compound & space group & case & method & result & measured \\
\hline
Zr4Zn2In5 intermetallic & P2/m, No. 10 & - & r²SCAN & energy above hull (E_hull) 13 meV/atom; cohesive energy (E_coh) 3.82 eV atom⁻¹; electronic density of states at the Fermi level N(E_F) 0.28 per eV per atom; bare linear specific-heat coefficient γ_b 7.3 mJ/(mol K²); density ρ 7.74 g/cm^3 & - \\
Co3Sn2 intermetallic & R-3m, No. 166 & - & r²SCAN & energy above hull (E_hull) 111 meV/atom; cohesive energy (E_coh) 4.03 eV atom⁻¹; electronic density of states at the Fermi level N(E_F) 0.45 per eV per atom; bare linear specific-heat coefficient γ_b 5.35 mJ/(mol K²); density ρ 8.73 g/cm^3; formation enthalpy with spin-orbit coupling 0.112 eV atom⁻¹ & Co3Sn2 (NiAs type, P63/mmc): formation enthalpy -56.4 kJ/mol (298 K) \\
scandium titanium nitride (ScTiN2) & R-3m, No. 166 & - & r2SCAN, quasi-harmonic to first order, at constant pressure, with the electrons' part, if any & constant-pressure heat capacity C_p at 300 K computed with the r2SCAN functional 76.0 J/(mol K) & - \\
Sc8NiGa3 intermetallic & P6_3mc, No. 186 & - & r²SCAN & energy above hull (E_hull) 0.0 meV/atom; cohesive energy (E_coh) 4.31 eV atom⁻¹; electronic density of states at the Fermi level N(E_F) 0.47 per eV per atom; bare linear specific-heat coefficient γ_b 13.2 mJ/(mol K²); density ρ 4.33 g/cm^3 & - \\
yttrium copper oxide (YCu3O4) & Pm-3n, No. 223 & - & r²SCAN & energy above hull (E_hull) 69 meV/atom; cohesive energy (E_coh) 5.02 eV atom⁻¹; electronic density of states at the Fermi level N(E_F) 0.35 per eV per atom; bare linear specific-heat coefficient γ_b 6.48 mJ/(mol K²); density ρ 6.51 g/cm^3 & - \\
barium palladium fluoride (BaPd4F12) & Im-3m, No. 229 & - & r²SCAN & energy above hull (E_hull) 75 meV/atom; cohesive energy (E_coh) 3.61 eV atom⁻¹; electronic density of states at the Fermi level N(E_F) 0.14 per eV per atom; bare linear specific-heat coefficient γ_b 5.6 mJ/(mol K²); density ρ 4.63 g/cm^3 & - \\
Mo2RhPt intermetallic & P4/mmm, No. 123 & - & GGA-PBEsol & 298.15 K entropy 129.88 J/(mol K) & - \\
CuAuNiSn2 intermetallic & P3m1, No. 156 & - & PBEsol+DMFT & linear specific heat coefficient γ 4.245 mJ/(mol K²) & - \\
AlB2-type NbB2 & P6/mmm & - & GGA-PBEsol & 298.15 K entropy 39.03 J/(mol K) & standard entropy 37.7 J/(mol K) (298 K) \\
TiIrPdZn intermetallic & I-4m2, No. 119 & - & r²SCAN & energy above hull (E_hull) 61 meV/atom; cohesive energy (E_coh) 5.06 eV atom⁻¹; electronic density of states at the Fermi level N(E_F) 0.32 per eV per atom; bare linear specific-heat coefficient γ_b 3.04 mJ/(mol K²); density ρ 11.95 g/cm^3; formation enthalpy with spin-orbit coupling -0.705 eV atom⁻¹ & - \\
Sr8InBi5 intermetallic & I-4, No. 82 & - & r2SCAN+rVV10 & energy above hull (E_hull) 70 meV/atom; cohesive energy (E_coh) 3.20 eV atom⁻¹; electronic density of states at the Fermi level N(E_F) 0.32 per eV per atom; bare linear specific-heat coefficient γ_b 10.6 mJ/(mol K²); density ρ 5.93 g/cm^3; formation enthalpy with spin-orbit coupling -0.987 eV atom⁻¹ & - \\
Sc5Mn2Al4 intermetallic & Pbam, No. 55 & - & r²SCAN & energy above hull (E_hull) 80 meV/atom; cohesive energy (E_coh) 4.06 eV atom⁻¹; electronic density of states at the Fermi level N(E_F) 0.64 per eV per atom; bare linear specific-heat coefficient γ_b 16.7 mJ/(mol K²); density ρ 3.53 g/cm^3 & - \\
Ir4Co5 intermetallic & - & (110) surface slab, film thickness ~11 Å, {100}-oriented with respect to the parent cubic axes, Ni in place of the outermost Co & PBEsol+DMFT & linear specific heat coefficient γ 66.105 mJ/(mol K²) & - \\
Ni6SiS2 & I4mm & - & r²SCAN & energy above hull (E_hull) 39 meV/atom; cohesive energy (E_coh) 4.67 eV atom⁻¹; electronic density of states at the Fermi level N(E_F) 0.48 per eV per atom; bare linear specific-heat coefficient γ_b 10.08 mJ/(mol K²); density ρ 6.87 g/cm^3 & - \\
palladium silicide (Pd7Si) & Fm-3m, No. 225 & - & PBEsol+DMFT & linear specific heat coefficient γ 16.288 mJ/(mol K²) & - \\
hexagonal close-packed ruthenium metal (Ru) & - & uniaxial [11-20] strain of +1.5% & PBEsol+DMFT & linear specific heat coefficient γ 2.233 mJ/(mol K²) & unstrained Ru (A3, P63/mmc): Sommerfeld coefficient 2.8 mJ/(mol K²) \\
Pr2Co14Al3 intermetallic & R-3m, No. 166 & - & r²SCAN & energy above hull (E_hull) 123 meV/atom; electronic density of states at the Fermi level N(E_F) 0.98 per eV per atom; bare linear specific-heat coefficient γ_b 43.9 mJ/(mol K²); density ρ 7.67 g/cm^3; M_tot (excl. 4f) 21.71 μB per formula unit & - \\
CrRh4 intermetallic & I4/m, No. 87 & (001)-plane biaxial strain: -1% & PBEsol+DMFT & linear specific heat coefficient γ 33.995 mJ/(mol K²) & - \\
rock salt tin monoarsenide (SnAs) & - & - & r2SCAN, harmonic, at constant volume & molar heat capacity at constant volume at 298 K (harmonic, r²SCAN) 48.6 J/(mol K) & - \\
tantalum niobium silicide (TaNbSi) & Fmmm, No. 69 & (110) slab, 4.4 Å slab & PBEsol+DMFT & linear specific heat coefficient γ 5.415 mJ/(mol K²) & - \\
PbO & Pnma & - & r2SCAN+rVV10 & entropy of lattice vibrations at 50 K 12.8 J/(mol K); entropy of lattice vibrations at 100 K 28.4 J/(mol K); entropy of lattice vibrations at 200 K 52.0 J/(mol K); entropy of lattice vibrations at 298 K 69.0 J/(mol K); entropy of lattice vibrations at 600 K 101.8 J/(mol K); entropy of lattice vibrations at 1000 K 126.8 J/(mol K) & PbO (phase not stated): standard entropy 67.8 J/(mol K) (298 K) \\
MoFe4 intermetallic & I4/mmm, No. 139 & - & r²SCAN & energy above hull (E_hull) 83 meV/atom; cohesive energy (E_coh) 4.78 eV atom⁻¹; electronic density of states at the Fermi level N(E_F) 0.74 per eV per atom; bare linear specific-heat coefficient γ_b 8.75 mJ/(mol K²); density ρ 8.57 g/cm^3 & - \\
Ba2Ca3Pt2 intermetallic & C2/m, No. 12 & - & r²SCAN & energy above hull (E_hull) 74 meV/atom; cohesive energy (E_coh) 3.73 eV atom⁻¹; electronic density of states at the Fermi level N(E_F) 0.52 per eV per atom; bare linear specific-heat coefficient γ_b 8.61 mJ/(mol K²); density ρ 5.45 g/cm^3; formation enthalpy with spin-orbit coupling -0.598 eV atom⁻¹ & - \\
barium rhodium germanide (Ba2Rh2Ge) & C2/c, No. 15 & - & r²SCAN & energy above hull (E_hull) 53 meV/atom; cohesive energy (E_coh) 4.26 eV atom⁻¹; electronic density of states at the Fermi level N(E_F) 0.68 per eV per atom; bare linear specific-heat coefficient γ_b 8.05 mJ/(mol K²); density ρ 7.32 g/cm^3 & - \\
nickel tin arsenide (Ni2SnAs) & Pmmn, No. 59 & - & PBEsol+DMFT & linear specific heat coefficient γ 5.512 mJ/(mol K²) & - \\
C2 Cr4 Ge1 In1 & P-6m2, No. 187 & - & r²SCAN & energy above hull (E_hull) 2 meV/atom; cohesive energy (E_coh) 4.46 eV atom⁻¹; electronic density of states at the Fermi level N(E_F) 0.46 per eV per atom; bare linear specific-heat coefficient γ_b 8.72 mJ/(mol K²); density ρ 6.82 g/cm^3 & - \\
ZrTa6Sn6 intermetallic & P6/mmm, No. 191 & - & r²SCAN & energy above hull (E_hull) 0.0 meV/atom; cohesive energy (E_coh) 5.78 eV atom⁻¹; electronic density of states at the Fermi level N(E_F) 0.39 per eV per atom; bare linear specific-heat coefficient γ_b 11.8 mJ/(mol K²); density ρ 11.6 g/cm^3; formation enthalpy with spin-orbit coupling -0.169 eV atom⁻¹ & - \\
cubic perovskite BaNbO3 & - & external pressure of 5 GPa & PBEsol+DMFT & linear specific heat coefficient γ 4.165 mJ/(mol K²) & - \\
lithium manganese bromide (LiMn3Br8) & R-3m, No. 166 & - & r2SCAN+U+rVV10 & energy above hull (E_hull) 23 meV/atom; electronic density of states at the Fermi level N(E_F) 0.73 per eV per atom; bare linear specific-heat coefficient γ_b 20.8 mJ/(mol K²); density ρ 4.35 g/cm^3 & - \\
Ni3Pt7 intermetallic & P-1, No. 2 & - & r²SCAN & energy above hull (E_hull) 39 meV/atom; cohesive energy (E_coh) 5.45 eV atom⁻¹; electronic density of states at the Fermi level N(E_F) 0.97 per eV per atom; bare linear specific-heat coefficient γ_b 22.9 mJ/(mol K²); density ρ 18.08 g/cm^3; formation enthalpy with spin-orbit coupling -0.067 eV atom⁻¹ & Pt0.7Ni0.3 (alloy, Fm-3m): formation enthalpy -7.238 kJ/mol, or -0.07502 eV/atom (298 K, solid solution, from solid Pt and Ni) \\
palladium telluride (Pd7Te3) & C2/m, No. 12 & - & r²SCAN & energy above hull (E_hull) 102 meV/atom; cohesive energy (E_coh) 3.77 eV atom⁻¹; electronic density of states at the Fermi level N(E_F) 0.58 per eV per atom; bare linear specific-heat coefficient γ_b 13.7 mJ/(mol K²); density ρ 10.45 g/cm^3; formation enthalpy with spin-orbit coupling -0.202 eV atom⁻¹ & - \\
Ta2FePtSn2 & I-42d & - & r²SCAN & C_V at 50 K 40.8 J/(mol K); C_V at 100 K 94.8 J/(mol K); C_V at 200 K 131.4 J/(mol K); C_V at 298 K 141.0 J/(mol K); C_V at 600 K 147.6 J/(mol K); C_V at 1000 K 148.8 J/(mol K) & - \\